Calculated properties

Within PBE, La2SnO2S3 [C2/m] is found to have a conventional cell volume (Z = 4) of 744.6 Å³ and a volume per atom of 23.27 Å³. Cu63Sb [Fm-3m] was studied in r2SCAN, where its conventional cell volume equals 2975 Å³ and its number of atoms in the cell equals 256. wurtzite ZnS was studied in PET-OMat-S+D3(BJ) (machine-learned potential), where its conventional cell volume equals 77.91 Å³ and its number of formula units Z equals 2. Within r2SCAN, Cr2Co3 [I4/mmm] (remark: doubtful) is found to have a conventional cell volume (10 atoms) of 107.3 Å³ and a volume per atom of 10.73 Å³. Within LDA, RhCu [P3m1] is found to have a conventional cell volume of 49.31 Å³ and a number of atoms in the cell of 4. Within r2SCAN, Sr2Nd4Y2Bi4O6Te [I4mm] is found to have a conventional cell volume of 924.9 Å³ and a number of atoms in the cell of 38. Within PET-MAD-S 1.6+D3(BJ) (machine-learned potential), WAlO4 [C2/m] is found to have a conventional cell volume of 236.3 Å³, a number of formula units Z of 4 and a volume per atom of 9.844 Å³. Within r2SCAN, Sr2RhAg [P4/mmm] is found to have a conventional cell volume of 104.8 Å³, a number of formula units Z of 1 and a volume per atom of 26.19 Å³. Within PBEsol, fcc Cu is found to have a conventional cell volume (4 atoms) of 45.43 Å³ and a volume per atom of 11.36 Å³. Within r2SCAN+D3, CuNI [P-3m1] is found to have a conventional cell volume of 154.1 Å³ and a number of atoms in the cell of 6. Ge2Te3I4 [P-3m1] was studied in r2SCAN+D4, where its conventional cell volume equals 641.2 Å³, its number of atoms in the cell equals 18 and its volume per atom equals 35.62 Å³. Within HSE06, D019 Ti3Sn [P6_3/mmc] is found to have a conventional cell volume of 141.0 Å³ and a number of atoms in the cell of 8. HfTiN2 [P4/mmm] was studied in LAK, where its conventional cell volume (4 atoms) equals 43.55 Å³. B2 CoGa [Pm-3m] was studied in r2SCAN, where its conventional cell volume equals 22.99 Å³, its number of atoms in the cell equals 2 and its volume per atom equals 11.50 Å³. Within r2SCAN, LuHfCu3Al [P6_3mc] is found to have a conventional cell volume (12 atoms) of 190.2 Å³. Within r2SCAN, MnCu7 [C2/m] is found to have a conventional cell volume (Z = 4) of 378.6 Å³. Within PBE, TaNb3 [Fm-3m] is found to have a conventional cell volume of 291.3 Å³ and a number of atoms in the cell of 16. PbHgTeSe [Cm] was studied in PBEsol, where its conventional cell volume equals 555.9 Å³ and its number of formula units Z equals 4. Ba2BiTaO6 [Amm2] was studied in PBE, where its conventional cell volume equals 351.2 Å³ and its number of atoms in the cell equals 20. Within r2SCAN, CaGePN3 [Pna2_1] is found to have a conventional cell volume of 311.5 Å³ and a number of atoms in the cell of 24. Within r2SCAN, Ce3Co7P5 [I-4m2] is found to have a conventional cell volume of 430.5 Å³, a number of formula units Z of 2 and a volume per atom of 14.35 Å³. Within r2SCAN, Ca7CuPt24O48 [Cmmm] is found to have a conventional cell volume (Z = 2) of 1885 Å³. Within HISS, AgCoPd2As2 [P-4m2] (remark: doubtful) is found to have a conventional cell volume of 97.60 Å³ and a number of formula units Z of 1. Within r2SCAN, LaNiPO [P4/nmm] is found to have a conventional cell volume of 132.6 Å³ and a number of atoms in the cell of 8.